We ran HSE06 on HgIn2PbCl4 (C2/m) and found that its volume of the unit cell is 517.4 Å³ and its number of atoms in the cell is 16.